With r2SCAN+rVV10, we obtain for Cu$_5$Si$_2$Te$_7$ (C2, monoclinic) a centre of gravity of the occupied Te 5p states with respect to the Fermi energy of -3.36 eV.
With r2SCAN+rVV10, we obtain for La$_3$As$_2$Te (Immm, orthorhombic) a centre of gravity of the occupied As 4p states with respect to the Fermi energy of -2.45 eV, a Te 5s orbital occupancy per atom of 1.6, a centre of gravity of the occupied Te 5s states with respect to the Fermi energy of -11.99 eV, a Te 5p orbital occupancy per atom of 4.4 and a centre of gravity of the occupied Te 5p states with respect to the Fermi energy of -3.76 eV.
Calculations on Pu$_3$CuLi$_4$Se$_8$ (C2/m, monoclinic) with DFT (r2SCAN) yield a centre of gravity of the occupied Se 4p states with respect to the Fermi energy of -2.56 eV.
With DFT (r2SCAN), we obtain for La2Ni12P7 (P-6) a centre of gravity of the occupied P 3p states with respect to the Fermi energy of -5.08 eV.
Calculations on FeMnYP$_2$ (I$\bar{4}$m2, tetragonal) with DFT (r2SCAN) yield a centre of gravity of the occupied P 3p states with respect to the Fermi energy of -5.02 eV.
With DFT (r2SCAN), we obtain for ZrHfCTe (R3m, rhombohedral) a centre of gravity of the occupied Te 5s states with respect to the Fermi energy of -12.79 eV, a Te 5p orbital occupancy per atom of 4.4 and a centre of gravity of the occupied Te 5p states with respect to the Fermi energy of -4.43 eV.
Calculations on Y$_3$SbSe$_2$ (P$\bar{3}$m1, trigonal) with r2SCAN+rVV10 yield a centre of gravity of the occupied Se 4p states with respect to the Fermi energy of -5.22 eV.
With r2SCAN+rVV10, we obtain for Y$_6$GeBi$_2$Te$_3$ (C2/m, monoclinic) a centre of gravity of the occupied Bi 6s states with respect to the Fermi energy of -11.44 eV, a Bi 6p orbital occupancy per atom of 3.9, a centre of gravity of the occupied Bi 6p states with respect to the Fermi energy of -2.83 eV, a Te 5s orbital occupancy per atom of 1.6, a centre of gravity of the occupied Te 5s states with respect to the Fermi energy of -12.57 eV and a Te 5p orbital occupancy per atom of 4.6.
Calculations on Zr6C4Sb (Cmcm) with DFT (r2SCAN) yield a centre of gravity of the occupied Sb 5p states with respect to the Fermi energy of -3.70 eV.
With r2SCAN+rVV10, we obtain for Bi$_2$La$_6$TeSe$_3$ (C2/m, monoclinic) a centre of gravity of the occupied Bi 6p states with respect to the Fermi energy of -2.26 eV, a Te 5s orbital occupancy per atom of 1.6, a centre of gravity of the occupied Te 5s states with respect to the Fermi energy of -12.08 eV, a Te 5p orbital occupancy per atom of 4.4, a centre of gravity of the occupied Te 5p states with respect to the Fermi energy of -3.79 eV and a Se 4p orbital occupancy per atom of 4.5.